Calculated properties

[r2SCAN+rVV10] Tl2RuCl6 (space group I4/mmm, tetragonal): total magnetic moment = 0.00 μB/formula unit